Simulation summary

formula; space group; case; method; calculated band gap [eV]; observed
BN; No. 194; -; HSE06@PBE; 2.6; BN (h-BN, P63/mmc): band gap 6.1 eV
Ba2SnPbS4; No. 4; -; HSEsol; 2.1; -
HfAu2Ga; Fm-3m; -; PBEsol; 0.0; -
wurtzite SiC; -; +2% biaxial strain in the (0001) plane; PBEsol; 2.3; unstrained SiC (2H, P63mc): band gap 3.3 eV
TiTa2C2; R-3m; -; r2SCAN; 0.0; -
Li3CuCl4; No. 221; -; r2SCAN+rVV10; 1.2; -
SrZn2O3; Cmc21; -; HSE06; 3.3; -
CaPb2O3; No. 139; -; HSE06; 2.1; -
CsTaO3; No. 160; -; DD-r2SCANH with spin-orbit coupling; 5.1; -
NaAg3Br4; No. 221; -; r2SCAN+rVV10; 1.4; -
Ti2NbVSi8; No. 21; -; PW91; 0.0; -
Cs2CuAuI6; I4/mmm; -; HSE06; 1.1; -
SrPb3Te4; No. 221; -; HSE06; 1.3; -
ScYGaN3; No. 156; -; PBEsol; 0.7; -
SrMg2Bi2; P-3m1; -; GW (G0W0 from PBE); 1.1; -
PdZrCl6; C2/m; -; HSE06+D3; 2.8; -